Calculated properties

Calculations on nitrogen on the selenium site in zinc-blende beryllium selenide in #216 with r²SCAN with HSE06 band edges yield a (0/−1) thermodynamic transition level above the valence band edge of 0.20 eV and a (0/−1) thermodynamic transition level below the conduction band edge of 3.29 eV.